{"formula": "Hf2Ag", "sg": "I4/mmm", "case": "dilute Si solute", "xc": "DFT (r2SCAN)", "remark": "it replaces Ag", "ΔH_sol at saturation [eV]": 1.48, "volume change [Å³ per solute atom]": -2.9}
{"formula": "westerveldite (iron arsenide)", "xc": "DFT (r2SCAN)", "worst-axis ρ0λ [×10⁻¹⁶ Ω m²]": 209}
{"formula": "monoclinic intermetallic Sc₇Mg₅", "sg": "Cm", "xc": "DFT (r2SCAN)", "remark": "metallic, and in good metals electrons carry most of the heat", "B/G": 1.88, "longitudinal sound velocity vL [km s⁻¹]": 5.75, "transverse sound velocity [km s⁻¹]": 3.21, "average sound velocity [km s⁻¹]": 3.57, "TD [K]": 368, "amorphous limit of the lattice thermal conductivity [W/m-K]": 0.81}
{"formula": "Pnma SnS(100) on F-43m ScPdSb(110)", "xc": "r²SCAN+rVV10 with HSE06 band edges", "valence band step from ScPdSb to SnS [eV]": -0.97}
{"formula": "orthorhombic Lu₂TiO₅ (lutetium titanium oxide)", "sg": "Cmcm", "xc": "derived from HSE06, and from the study of self-trapping (r²SCAN, with the carrier's self-interaction removed), with any spin-orbit correction", "calculated Eg (incl. any SOC shift) − small electron polaron level depth [eV]": 3.16}
{"formula": "amorphous C48B26N26 at 3.254 g/cm³", "xc": "r²SCAN+rVV10", "remark": "a learned potential made the glass", "elastic modulus (E) [GPa]": 650.265, "mean coordination number (MCN)": 3.717, "mean bond distance [Å]": 1.522, "formation energy E_f [eV/atom]": 0.060, "P [GPa]": 23.099}
{"formula": "monoclinic Y₂GeCl₂", "sg": "C2/m", "xc": "DFT (LDA)", "calculated electronic band gap [eV]": 0.00}
{"formula": "CsCl-type thulium antimonide", "xc": "hybrid DFT (HSE06)", "remark": "4f levels left out", "calculated electronic band gap [eV]": 0.00}
{"formula": "perovskite strontium niobium oxynitride", "xc": "r²SCAN shifted to the HSE06 gap", "n(0)": 2.74, "optical dielectric constant": 7.53, "refractive index n (λ = 589 nm)": 3.24, "long-wavelength birefringence": 0.909, "Δn(589 nm)": 2.073, "lowest photon energy with direct absorption coefficient α_dir ≥ 1 μm⁻¹ [eV]": 1.67}
{"formula": "rhombohedral Fe₂RuB₃ (iron ruthenium boride)", "sg": "R32", "xc": "RPA@r²SCAN", "mixing enthalpy with respect to P6̄m2 RuB and P6̄m2 FeB [meV/atom]": 25.69}
{"formula": "CdZnTe2", "sg": "I-42d", "case": "Cd vacancy, in the growth that favours it most", "xc": "r²SCAN+rVV10 with HSE06 band edges", "defect formation energy at the valence band maximum (q = +2) [eV]": 1.85, "defect formation energy at the valence band maximum (q = -1) [eV]": 2.02, "defect formation energy at the valence band maximum (q = -2) [eV]": 2.63}
{"formula": "cubic TaN (100)/hexagonal MoS₂ (0001) Schottky contact", "xc": "r²SCAN+rVV10 with HSE06 band edges", "remark": "this method failed a lab check: a barrier's change between two metals on one substrate", "n-type barrier height [eV]": 0.37, "p-type barrier height [eV]": 1.08}